DFT results

- BaAg6Al4 [P-6m2]: r2SCAN meta-GGA permittivity at 633 nm (ε1) -12, permittivity at 633 nm (ε2) 13